* Hf2VS6 (R-3): rev-vdW-DF2 conventional cell volume (hexagonal axes, Z = 3) 547.1 Å³